tetragonal KPd4CdB2 in I-42m
functional: DFT-PBEsol
volume of the conventional unit cell: 308.3 Å³
number of atoms in the cell: 16

cubic Sr2TiRuO6 in Fm-3m
functional: MACE-MPA-0 (machine-learned potential)
volume of the conventional unit cell: 499.8 Å³
number of atoms in the cell: 40
volume per atom: 12.50 Å³

cubic Gd3YSbAs3 in Pm-3m
functional: DFT (r2SCAN)
unit cell volume: 213.4 Å³
number of formula units Z: 1

La2AgGa7 in P-4m2
functional: DFT (r2SCAN)
unit cell volume: 204.0 Å³
number of atoms in the cell: 10

Nb2GaC MAX phase in P63/mmc
functional: SevenNet-l3i5 (machine-learned potential)
volume of the conventional unit cell: 118.1 Å³
number of atoms in the cell: 8

CaF2-type NiSi2
functional: DFT-PBEsol
cell volume V: 157.0 Å³
number of formula units Z: 4
volume per atom: 13.09 Å³

cubic SiP2O7 in Pa-3
functional: BEEF-vdW
cell volume (Z = 4): 460.0 Å³

monoclinic Nb2PdTe6 in C2/m
functional: DFT (r2SCAN)
cell volume V (18 atoms): 496.6 Å³
volume per atom: 27.59 Å³

orthorhombic HfTa2Zr3GaBi2 in Amm2
functional: DFT (r2SCAN)
unit cell volume: 385.9 Å³
number of formula units Z: 2

In2AlGaN3As in Amm2
functional: DFT (r2SCAN)
unit cell volume: 255.0 Å³
number of atoms in the cell: 16

triclinic C24H24N2O8 in P-1
functional: r²SCAN+rVV10
unit-cell volume: 515.6 Å³
number of atoms in the cell: 58

rhombohedral Ti2Pt3Zn2 in R-3m
functional: DFT-PBEsol
unit-cell volume (hexagonal axes, 21 atoms): 332.3 Å³